DFT results

- NiCr2O4 (space group Imma): revPBE total magnetic moment 0.07 μB per formula unit
- Sr4Ti5O14 (space group No. 12): r2SCAN+U net moment per formula unit 0.00 μB
- SrO (space group No. 194): optB86b-vdW total spin moment per formula unit 0.00 μB
- FePtPdNi5 (space group No. 123): LDA (remark: another spin order may be lower) magnetic moment 6.31 μB per formula unit
- Fe3PtPd4 (space group No. 47): AM05 (remark: another spin order may be lower) total spin moment 10.65 μB per formula unit
- K4Pd2Sn9 (space group I4mm): PBE magnetic moment 0.00 μB/formula unit
- LiNbO3-type NiTiO3: r2SCAN+U total magnetic moment per formula unit 0.00 μB
- MnNbO3F (space group No. 11): r2SCAN+U magnetic moment per formula unit 0.00 μB
- Pd2B (space group No. 141): r2SCAN total magnetic moment 0.00 μB per formula unit
- BaN2 (space group No. 15): r2SCAN magnetic moment 0.00 μB/formula unit
- KSmSe2 (space group No. 166): r2SCAN+rVV10 (remark: 4f moments left out) magnetic moment 0.00 μB/formula unit
- half-Heusler ZrRhBi: r2SCAN+rVV10 net moment per formula unit 0.00 μB
- Sc3Se5 (space group No. 12): r2SCAN+rVV10 total magnetic moment 0.00 μB/formula unit
- Na2Au3Si4O8 (space group P6/mmm): r2SCAN net moment 0.00 μB/formula unit
- O3-NaVS2 (space group R-3m): r2SCAN+rVV10 (remark: not the ground state) magnetic moment per formula unit 2.0 μB
- Ru6Al5Ge (space group No. 65): r2SCAN+rVV10 net moment per formula unit 0.00 μB
- rhombohedral CrCl3 (space group R-3): HSEsol total magnetic moment 0.00 μB per formula unit
- TiMoRe2 (space group Fm-3m): r2SCAN total magnetic moment 0.00 μB per formula unit
- MgCuSn3P5 (space group No. 5): r2SCAN+rVV10 net magnetic moment 0.00 μB/formula unit
- Cu4CdZnSi2S8 (space group P-42m): r2SCAN total spin moment 0.00 μB/formula unit
- Sr2ZnN2 (space group No. 139): r2SCAN+rVV10 total magnetic moment per formula unit 0.00 μB
- MnTe (space group No. 225): PBEsol (remark: not the ground state) total magnetic moment per formula unit 4.21 μB
- MgRhF6 (space group No. 148): r2SCAN magnetic moment 1.00 μB/formula unit
- δ3-MoN: rVV10 total magnetic moment 0.00 μB per formula unit
- Fe3W(PO4)6 (space group No. 146): r2SCAN+U magnetic moment 8.00 μB/formula unit
- CsNb6O5(BO3)2 (space group No. 164): r2SCAN total spin moment 0.00 μB/formula unit
- MnS (space group No. 119): HSE06 magnetic moment per formula unit 0.00 μB
- SrAu4S3 (space group No. 129): r2SCAN net moment per formula unit 0.00 μB
- Zn3SeS2 (space group Cc): r2SCAN magnetic moment 0.00 μB/formula unit
- CsHg2MnBr8 (space group P-1): r2SCAN+U+rVV10 total spin moment per formula unit 4.00 μB
- RhAs (space group No. 216): r2SCAN+rVV10 total spin moment 0.00 μB per formula unit
- double perovskite Ca3ReO6: r2SCAN magnetic moment 0.00 μB per formula unit